According to HSE06, monoclinic SnSi₄Ge₂C (space group Pm) (-1% biaxial strain in the (001) plane) has a calculated bandgap energy of 0.00 eV.

According to optB88-vdW, the (112̄0) face of hexagonal TaVB₄ (tantalum vanadium boride) (space group P6/mmm) (6.1 Å film) has a calculated bandgap energy of 0.00 eV.

At the WC level, D019 Fe₃Sn (+1% uniaxial strain along [1-100]) shows a calculated bandgap energy of 0.00 eV.

At the HSE06 level, the random-alloy phase of PtS₀.₂₂₉Se₁.₇₇₁ (space group P3̄m1) shows a calculated bandgap energy of 0.18 eV.

According to B3LYP, rhombohedral ScKSe₂ (scandium potassium selenide) (space group R3m) has a calculated bandgap energy of 2.91 eV.

According to PBEsol, orthorhombic intermetallic HfTiIr₂ (space group Pmma) (2 + 2 superlattice) has a calculated bandgap energy of 0.00 eV.

According to ωB97X, RbCdSbCl6 (space group P312) (+2.4% biaxial strain in the (0001) plane) has a calculated bandgap energy of 8.63 eV.

At the r²SCAN level, Fe2Co4AlSi (space group R-3m) shows a calculated bandgap energy of 0.00 eV.

According to r²SCAN, tetragonal HfNb₄Sb₄ (hafnium niobium antimonide) (space group I4/m) has a calculated bandgap energy of 0.00 eV.

According to TASK, monoclinic Hg₃AsI₃ (space group Pm) has a calculated bandgap energy of 0.85 eV.

According to HSE06, monoclinic Ca₃MgNp₂N₆ (calcium magnesium neptunium nitride) (space group C2/m) has a calculated bandgap energy of 1.70 eV.

According to rev-vdW-DF2, 3R-MoS2 (space group R3m) (+2% uniaxial strain along [0001]) has a calculated bandgap energy of 0.95 eV.

At the HSE06 level, K3NaNp2Te6 (space group C2/m) shows a calculated bandgap energy of 1.68 eV.

According to HSE06, trigonal Zn₄SSe₃ (space group P3m1) (at 3 GPa) has a calculated bandgap energy of 2.63 eV.

At the HSE06 level, tetragonal LuPd₅As (lutetium palladium arsenide) (space group P4/mmm) shows a calculated bandgap energy of 0.00 eV.

According to HSE06, olivine-type Mg₂SnS₄ has a calculated bandgap energy of 3.24 eV. In the lab, Mg2SnS4 (Pnma) shows a band gap of 2.05 eV (orthorhombic, approximate).

According to AK13, zinc-blende SiGe (at 6 GPa) has a calculated bandgap energy of 1.40 eV. In the lab, Si0.5Ge0.5 (alloy, amorphous) shows an optical gap of 1.43 eV (film, hydrogenated a-Si,Ge:H, about 50 at.% Ge, magnetron sputtered, Tauc plot).

At the GW (G₀W₀@r2SCAN) level, monoclinic BiSe₂ (bismuth diselenide) (space group C2/m) shows a calculated bandgap energy of 1.25 eV.

According to HSEsol, orthorhombic Ba₄B₁₁O₂₀F (space group Cmc2₁) has a calculated bandgap energy of 6.70 eV.

At the mBEEF level, cubic intermetallic NbAg₃ (space group Fm3̄m) shows a calculated bandgap energy of 0.00 eV.

According to r²SCAN, tetragonal intermetallic ScHfFeNi (space group P4mm) has a calculated bandgap energy of 0.00 eV.

At the HSE06 level, monoclinic NaLi₂Bi₃S₆ (sodium lithium bismuth sulfide) (space group C2/m) shows a calculated bandgap energy of 2.07 eV.

According to HSE06, MgCd2As2 (space group P42/nmc) has a calculated bandgap energy of 0.60 eV.

According to HSE06, tetragonal W₄GaGe (tungsten gallium germanide) (space group P4/mmm) has a calculated bandgap energy of 0.00 eV.

According to HSE06, In5As4Sb (space group R3m) (at 0.5 GPa) has a calculated bandgap energy of 0.00 eV.

At the HSE06 level, hexagonal intermetallic ZrAgGa (space group P6₃/mmc) shows a calculated bandgap energy of 0.00 eV.

According to SOGGA, tetragonal Ag₂ZnPbS₄ (silver zinc lead sulfide) (space group I4̄) (-1.5% biaxial strain in the (001) plane) has a calculated bandgap energy of 0.00 eV.

At the LDA level, CdTe (cadmium telluride) (+1% uniaxial strain along [001]) shows a calculated bandgap energy of 0.38 eV. In the lab, unstrained CdTe (cubic, F-43m) shows a band gap of 1.45 eV.

At the r2SCANh level, orthorhombic Pb₃O₄ (red lead) (space group Pbam) (+4.5% uniaxial strain along [010], other dimensions held) shows a calculated bandgap energy of 1.87 eV. Experimentally, Pb3O4 (P42/mbc) has a band gap of 2.1 eV (n-type).

At the r2SCAN+rVV10 level, orthorhombic CsK₂MoS₄ (cesium potassium molybdenum sulfide) (space group Fmm2) shows a calculated bandgap energy of 0.11 eV.

According to HISS, LuPdAl (space group Pnma) (+1.5% uniaxial strain along [001]) has a calculated bandgap energy of 0.00 eV.

At the HSE06 level, tetragonal Ba₂CoKN (barium cobalt potassium nitride) (space group P4/mmm) shows a calculated bandgap energy of 0.00 eV.